DFT results

With PBE, we obtain for ScCoSi (Fmmm, No. 69) a conventional cell volume (24 atoms) of 352.3 Å³.
Calculations on As2Se3 (R-3m, No. 166) with optPBE-vdW yield a conventional cell volume (hexagonal axes) of 366.0 Å³ and a number of atoms in the cell of 15.
Calculations on K3OCl (R-3, No. 148) with r²SCAN yield a conventional cell volume (hexagonal axes) of 880.2 Å³, a number of formula units Z of 6 and a volume per atom of 29.34 Å³.
With MACE-MPA-0 (machine-learned potential), we obtain for YTaO4 (P2_1, No. 4) a conventional cell volume of 147.6 Å³ and a number of formula units Z of 2.
With r2SCAN+rVV10, we obtain for LiMn3S6 (P-3m1, No. 164) a conventional cell volume (10 atoms) of 171.4 Å³.
Calculations on C7H5IO2 (P2_1, No. 4) with HSE06+D3(BJ) yield a conventional cell volume of 351.9 Å³ and a number of atoms in the cell of 30.
Calculations on LaHTeSe (Pm, No. 6) with r²SCAN yield a conventional cell volume (Z = 2) of 221.3 Å³ and a volume per atom of 27.66 Å³.
With vdW-DF3-opt1, we obtain for Zr2AlC (R-3m, No. 166) a conventional cell volume (hexagonal axes) of 204.2 Å³ and a number of atoms in the cell of 12.
With Stillinger-Weber (force field), we obtain for Cd8SeS3Te4 (P3m1) a conventional cell volume of 472.5 Å³, a number of formula units Z of 1 and a volume per atom of 29.53 Å³.
With r2SCANh, we obtain for Pb8Zr7VO24 (Pm-3m, No. 221) a conventional cell volume of 558.8 Å³ and a number of atoms in the cell of 40.
Calculations on B20 RuGe (P2_13, No. 198) with AM05 yield a conventional cell volume of 111.8 Å³ and a number of formula units Z of 4.
With r²SCAN, we obtain for K2Pa2O5F2 (I4/mmm, No. 139) a conventional cell volume of 412.5 Å³ and a number of atoms in the cell of 22.
With PBE, we obtain for cubic LaGaO3 a conventional cell volume (Z = 1) of 60.06 Å³.
Calculations on V4WAl (P4/mmm, No. 123) with HSE06 yield a conventional cell volume (Z = 1) of 82.94 Å³ and a volume per atom of 13.82 Å³.
With SevenNet-0 (machine-learned potential), we obtain for SrLaF5 (C2/c, No. 15) a conventional cell volume of 437.5 Å³ and a number of formula units Z of 4.
Calculations on Ti2CAs (P63/mmc) with r²SCAN yield a conventional cell volume of 106.1 Å³ and a number of atoms in the cell of 8.